Formula & Symmetry & System & Method & Lowest zone-center optical phonon frequency (negative if imaginary) [cm⁻¹] \\
\hline
ordered Sc$_{0.5}$Al$_{0.5}$N & P4/mmm, no. 123 & biaxially strained by +3.6% in the (001) plane & PBEsol & -154.1 \\
Ba$_{2}$IrZnN & P4/mmm, no. 123 & - & HSE06 & 32.19 \\
Sn2GeSi & P-4m2 & - & PBEsol & 55.13 \\
PbCrF$_{6}$ & R$\bar{3}$, no. 148 & - & PBEsol & 86.71 \\